First-principles data

LuGaO3 (P63/mmc); DFT-r2SCAN; gap slope with pressure: 28.5 meV/GPa; calculated gap slope with log volume: -5.46 eV; calculated least direct gap slope with log volume: -5.70 eV; hydrostatic bulk modulus: 192 GPa
Sc6MoO12 (R-3); DFT-r2SCAN; gap slope with pressure: 2.5 meV/GPa; calculated gap slope with log volume: -0.45 eV; hydrostatic bulk modulus: 179 GPa